First-principles data

formula, space group, functional, result
BaCd₂(PO₄)₂, R3̄, DFT-r2SCAN, conventional cell volume (hexagonal axes) 513.2 Å³; number of atoms in the cell 39
TaReGe, P6̄2m, PET-OMat-S (machine-learned potential), conventional cell volume (Z = 3) 141.7 Å³
In₂Ga₂AlAs₅, R3m, DFT-HSE06, "conventional cell volume (hexagonal axes, 30 atoms) 753.4 Å³"
Hg₂PI, R3m, DFT-PBE, "conventional cell volume (hexagonal axes, Z = 3) 409.8 Å³"
InAlSe₂S, Cmc2₁, r2SCAN+rVV10, conventional cell volume 491.6 Å³; number of atoms in the cell 20
Mg₆Zn₂AlN, P4/mmm, PET-OMat-S (machine-learned potential), conventional cell volume 216.0 Å³; number of atoms in the cell 10; volume per atom 21.60 Å³
PtAu, R-3m, MACE-MPA-0 (machine-learned potential), conventional cell volume (hexagonal axes) 100.2 Å³; number of atoms in the cell 6
CsScS₂, R3̄m, DFT-PBEsol, conventional cell volume (hexagonal axes) 299.4 Å³; number of formula units Z 3
IrCoNi₂Al₄, Fmmm, DFT-r2SCAN, conventional cell volume 777.2 Å³; number of atoms in the cell 64
Ba2Sc4ZrTiO12, Pm, DFT-PBEsol, conventional cell volume 249.1 Å³; number of formula units Z 1
Pt4Ag, C2/m, HISS, conventional cell volume 153.6 Å³; number of formula units Z 2
Ni2V2Si3Ge, P4mm, WC, conventional cell volume (8 atoms) 98.08 Å³; volume per atom 12.26 Å³
InGa₂PBi₂, I4̄m2, DFT (LDA), conventional cell volume (Z = 2) 340.5 Å³
CsGaSe₂-mC16, -, r2SCAN+rVV10, conventional cell volume (Z = 4) 532.3 Å³
NbGe₂, Fddd, DFT-r2SCAN, conventional cell volume 391.7 Å³; number of atoms in the cell 24
Sc3Os2Si3, Cmcm, DFT-r2SCAN, conventional cell volume 540.5 Å³; number of atoms in the cell 32